{"formula": "BaMnO7P2 (001)", "sg": "P2_1/c", "case": "O termination above Ba", "xc": "r2SCAN+U", "specific surface energy [J/m^2]": 0.80}
{"formula": "CoFe2Ni (110)", "sg": "Pmmm", "case": "8.1 Å thick", "xc": "EAM (force field)", "specific surface energy [J/m^2]": 1.59}
{"formula": "Co2P", "sg": "Pnma", "case": "(111) surface", "xc": "DFT-r2SCAN", "specific surface energy [J/m^2]": 2.00}
{"formula": "B2 TiCo", "sg": "Pm-3m", "case": "(110) surface, ending in TiCo over TiCo", "xc": "DFT-r2SCAN", "specific surface energy [J/m^2]": 2.30}
{"formula": "LaOsGe3", "sg": "I4mm", "case": "(100) surface, 13.2 Å film", "xc": "rMS-RPBEl", "remark": "doubtful: it includes the strain energy of another functional's geometry", "specific surface energy [J/m^2]": 1.20}
{"formula": "BiCa2 (001)", "sg": "I4/mmm", "case": "Ca termination above Bi", "xc": "r2SCAN+rVV10", "specific surface energy [J/m^2]": 0.58}
{"formula": "(BF3)(SeOF2)(CF4)2", "sg": "P1", "case": "(102) surface", "xc": "r2SCAN+D4", "specific surface energy [J/m^2]": 0.08}
{"formula": "MAX-phase GaNV2 (10-12)", "xc": "DFT-r2SCAN", "specific surface energy [J/m^2]": 1.81}